First-principles data

hybrid DFT (HSE06) predicts that Ba2Pd (I4/mmm) has a C44 of 2.84 GPa, a polycrystalline Poisson's ratio ν (Hill average) of 0.358, a longitudinal acoustic velocity (polycrystalline average) of 2.203 km s⁻¹, a transverse acoustic velocity v_T in polycrystalline form of 1.036 km s⁻¹ and a Debye temperature Θ_D from the average sound velocity of 100.8 K.
PET-OMAD-S (machine-learned potential) gives La2Pd4As3Te (P-4m2) (remark: doubtful: it relaxed to a cell whose proportions differ from the given one's by over 8%) a C44 of 27.34 GPa and a polycrystalline Poisson's ratio ν (Hill average) of 0.402.
PET-OMat-S (machine-learned potential) gives Pd₂NiGe₄ (#166) a C44 of 40.00 GPa, a polycrystalline Poisson's ratio ν (Hill average) of 0.382, a longitudinal acoustic velocity (polycrystalline average) of 4.225 km s⁻¹, a transverse acoustic velocity v_T in polycrystalline form of 1.849 km s⁻¹ and a Debye temperature Θ_D from the average sound velocity of 241.9 K.
PET-OMAD-S (machine-learned potential) gives MgMoCu2 (P4/mmm) a C44 of 105.2 GPa, a polycrystalline Poisson's ratio ν (Hill average) of 0.327, a longitudinal acoustic velocity (polycrystalline average) of 5.234 km s⁻¹, a transverse acoustic velocity v_T in polycrystalline form of 2.654 km s⁻¹ and a Debye temperature Θ_D from the average sound velocity of 369.0 K.
PET-OMat-S (machine-learned potential) gives BaPd₂ (#191) a C44 of 18.47 GPa, a polycrystalline Poisson's ratio ν (Hill average) of 0.311, a longitudinal acoustic velocity (polycrystalline average) of 3.424 km s⁻¹, a transverse acoustic velocity v_T in polycrystalline form of 1.794 km s⁻¹ and a Debye temperature Θ_D from the average sound velocity of 199.3 K.
PET-OMat-S (machine-learned potential) predicts that Al₂B₅N₇ (#160) has a C44 of 175.4 GPa, a polycrystalline Poisson's ratio ν (Hill average) of 0.197 and a Vickers hardness predicted by an empirical model of 32.61 GPa.
PET-MAD-S 1.6 (machine-learned potential) gives RbClF (#139) a C44 of 1.88 GPa, a polycrystalline Poisson's ratio ν (Hill average) of 0.363, a longitudinal acoustic velocity (polycrystalline average) of 3.236 km s⁻¹, a transverse acoustic velocity v_T in polycrystalline form of 1.501 km s⁻¹ and a Debye temperature Θ_D from the average sound velocity of 172.9 K.
MACE-MPA-0 (machine-learned potential) predicts that Nb4TaMo (P-3m1) has a C44 of 56.39 GPa, a polycrystalline Poisson's ratio ν (Hill average) of 0.438, a longitudinal acoustic velocity (polycrystalline average) of 4.788 km s⁻¹, a transverse acoustic velocity v_T in polycrystalline form of 1.597 km s⁻¹ and a Debye temperature Θ_D from the average sound velocity of 207.3 K.